CaBeF4 (I41/amd, no. 141) by r2SCAN -> ρ_calc 2.89 g/cc, formation energy with respect to competing phases -32 meV atom⁻¹, cohesive energy per atom 5.47 eV/atom
CaP3O9 (C2221, no. 20) by r2SCAN -> volume magnetization μ0M 0.067 T
USbS4 (P2/m, no. 10) by r²SCAN+rVV10 shifted to the HSE06 gap -> theoretical onset energy in excess of the band gap Eg 0.20 eV, absorption threshold for vertical transitions at α = 10 μm⁻¹ 2.47 eV, α_dir(589 nm) 3.2 per μm, ideal solar conversion efficiency of a 0.5 micron thick PV cell without phonon-assisted absorption 23.7 %
švenekite (CaH4As2O8) by r2SCAN -> Vzz(Ca) -2.56 ×10²¹ V/m², EFG asymmetry (Ca) 0.43, Ca NQCC (absolute value) 2.53 MHz, frequency of the uppermost Ca NQR line 0.532 MHz
Rb3Y2(AsO4)3 (Ia-3d) by r2SCAN -> magnetization M 0.00 μ_B/atom
P41212 SiO2(101) on R-3 Y6WO12(10-11) by r²SCAN+rVV10 -> ideal work of separation 2.95 J/m2, minimum distance across the interface d_min 1.62 Å, interfacial dipole shift 2.94 eV
HfSSe (P3m1), at 2 GPa by PET-OMat-S+D3(BJ) (machine-learned potential) (remark: without LO-TO splitting) -> highest optical phonon frequency at Γ 332 cm^-1
PtPdNi2(11-20) surface (R3m, no. 160), 5.3 Å thick by HSE06 (remark: doubtful: it includes the strain energy of another functional's geometry) -> specific surface energy 1.72 J/m2
K2Pu3O8(SeO3)2 (P-1, no. 2) by r2SCAN -> magnetization M 0.29 μ_B/atom
Ti3Ni4Sb4 (I-42m, no. 121) by r2SCAN -> shear modulus 68.8 GPa, Young's modulus 175 GPa, Poisson's coefficient ν 0.27, ρ_calc 7.16 g/cc, B 125 GPa, AU 0.01
Rh2Pt8Sb (C2/m, no. 12) by r2SCAN -> bare plasma frequency ωpl 3.50 eV, vF,rms 2.61 ×10⁵ m/s, product of resistivity and mean free path 12.1 ×10⁻¹⁶ Ω m², lowest Drude plasma frequency 3.21 eV, highest plasma frequency ωp in any direction 3.87 eV, ρ0λ along the best axis 9.58 ×10⁻¹⁶ Ω m²
C14H16O2 (P-1, no. 2) by r²SCAN+rVV10 -> me* (6° from [01−1]) 5.4 m_0, me* (27° from [011]) 8.6 m_0, effective electron mass at 5° to the a* axis 19 m_0